DFT results

hexagonal La-Ir-Ga compound LaIr3Ga2 (P6/mmm) by DFT-r2SCAN => volume of the unit cell (6 atoms) 106.0 Å³
monoclinic Cl4 F1 H1 La2 (C2/m) by HSE06+D3 => volume of the unit cell 765.6 Å³, number of atoms in the cell 32
orthorhombic Ge2 Ir1 Pt1 Ta1 Ti1 (Pmm2) by DFT-HSE06 => volume of the unit cell 105.5 Å³, number of formula units Z 1, volume per atom 17.58 Å³
GdZr7O15F (P1) by PBE0 => volume of the unit cell 287.8 Å³, number of formula units Z 1
tetragonal Co-Rh-Au compound CoRh2Au (I-4m2) by SevenNet-l3i5 (machine-learned potential) => volume of the unit cell (Z = 2) 115.5 Å³
PtRuCl6 (Fdd2) by r²SCAN+U => volume of the unit cell (64 atoms) 1498 Å³, volume per atom 23.40 Å³
rhombohedral cadmium zinc sulfide CdZnS2 (R3m) by DFT (LDA) => volume of the unit cell (hexagonal axes) 257.2 Å³, number of formula units Z 3
CuSCN (Pbca) by DFT (LDA) => volume of the unit cell 481.0 Å³, number of formula units Z 8, volume per atom 15.03 Å³
orthorhombic hafnium zirconium silicide HfZrSi2 (Pmc2_1) by DFT-PBE => volume of the unit cell 139.7 Å³, number of formula units Z 2
trigonal magnesium hafnium fluoride MgHfF6 (P-31c) by SevenNet-0 (machine-learned potential) => volume of the unit cell (Z = 2) 231.1 Å³, volume per atom 14.44 Å³
monoclinic C2H4N2Te2 (P2_1/c) by PET-MAD-S 1.6+D3(BJ) (machine-learned potential) (remark: doubtful: it relaxed to a cell whose proportions differ from the given one's by over 8%) => volume of the unit cell 307.1 Å³, number of formula units Z 2
orthorhombic barium strontium gallium fluoride BaSrGa2F10 (Imm2) by DFT-PBEsol => volume of the unit cell (28 atoms) 446.2 Å³
monoclinic In2 Mg1 Se2 Te2 (C2) by DFT-r2SCAN => volume of the unit cell 456.3 Å³, number of atoms in the cell 14
orthorhombic Cl1 H1 (Cmc2_1) by r²SCAN+rVV10 => volume of the unit cell 144.0 Å³, number of atoms in the cell 8, volume per atom 18.00 Å³
trigonal indium aluminum phosphide InAlP2 (P3m1) by GFN1-xTB (tight binding) => volume of the unit cell 95.24 Å³, number of formula units Z 1
Sn3PtSe2S6 (R-3m) by PET-OMat-S (machine-learned potential) => volume of the unit cell (hexagonal axes, 36 atoms) 885.6 Å³